Calculated properties

1. FeIr2B (space group P63/mmc, #194), (10-10) facet: r2SCAN surface energy 2.23 J/m2
2. Sc5Pt9Si7 (space group P-6, #174), (10-10) facet: r2SCAN surface energy 1.81 J/m2
3. Ac5Ge3 (space group P63/mcm, #193), (11-22) facet: r²SCAN+rVV10 surface energy 0.90 J/m2
4. K3BaNb4O12 (space group Im-3m, #229), (100) facet: r²SCAN+rVV10 surface energy 1.21 J/m2
5. TiW3 (space group R-3m, #166), (11-20) facet: r2SCAN surface energy 3.05 J/m2
6. K5Cu10Mg2Sb4Se2F7 (space group I4/mmm, #139), (001) facet: r2SCAN surface energy 0.24 J/m2
7. Co3FeS4 (space group P-43m), (110) surface, ending in half a plane of Co2S2 over CoFeS2: r2SCAN surface energy 0.62 J/m2
8. B2 ScRh, (221) facet: r2SCAN surface energy 2.01 J/m2
9. Sr2ZnN2 (space group I4/mmm), (110) surface: r2SCAN surface energy 0.59 J/m2
10. HgCdS2 (space group Pna21), (100) surface, ending in HgCdS2 over HgCdS2: r²SCAN+rVV10 surface energy 0.43 J/m2
11. ZnBeTe2 (space group I-42d, #122), (110) facet: r²SCAN+rVV10 surface energy 0.50 J/m2
12. Cu2HgIn2S5 (space group C2221, #20), (010) facet: r2SCAN surface energy 0.31 J/m2
13. CrRh2 (space group P63/mmc), (0001) surface, 12.7 Å film: HSE06 (remark: doubtful: it includes the strain energy of another functional's geometry) surface energy 1.37 J/m2
14. Nb4RhPt3 (space group P4/mmm, #123), (110) facet, slab thickness = 5.9 Å: PET-OMAD-S (machine-learned potential) surface energy 2.48 J/m2
15. TiCoNi2Si2 (space group P21/m, #11), (100) facet, slab thickness = 11.4 Å: LDA (remark: doubtful: it includes the strain energy of another functional's geometry) surface energy 2.29 J/m2
16. BaZn (space group Pm-3m), (110) surface, 5.6 Å film: vdW-DF3-opt1 (remark: doubtful: it includes the strain energy of another functional's geometry) surface energy 0.56 J/m2